{"compound": "ZrSnO4", "space_group": "Cmmm", "system": "start: r²SCAN", "method": "G0W0 from r2SCAN", "least direct gap by G0W0 from r2SCAN [eV]": 4.36, "excess of the least direct gap over the band gap by G0W0 from r2SCAN [eV]": 0.00}
{"compound": "Zn₂GeSe₄", "space_group": "I-42m", "system": "start: r²SCAN", "method": "G0W0 from r2SCAN", "least direct gap by G0W0 from r2SCAN [eV]": 2.86, "excess of the least direct gap over the band gap by G0W0 from r2SCAN [eV]": 0.00}
{"compound": "sodium lithium tetraborate", "space_group": "Fdd2", "method": "G0W0 from r2SCAN", "least direct gap by G0W0 from r2SCAN [eV]": 9.58, "excess of the least direct gap over the band gap by G0W0 from r2SCAN [eV]": 0.00}
{"compound": "AlNbCl₈", "space_group": "Cmcm", "system": "start: r²SCAN", "method": "G0W0 from r2SCAN", "least direct gap by G0W0 from r2SCAN [eV]": 4.78, "excess of the least direct gap over the band gap by G0W0 from r2SCAN [eV]": 0.02}